Within r2SCAN+SOC, a Pb substitutional on Bi in Sc4BiS2 (space group P21/m) (1 in 4) (remark: doubtful: it includes the strain energy of another functional's geometry) is found to have a substitutional energy of 0.27 eV.